Computed values

Compound; Method; Remark; Absolute thermoelectric power at 300 K [μV/K]
amorphous Ta–W–Si alloy (40 at.% Ta, 40 at.% W and 20 at.% Si); r²SCAN; "a learned potential made the glass; not converged"; 2.1
amorphous N50W36Si14; r²SCAN; "a learned potential made the glass; not converged"; 8.3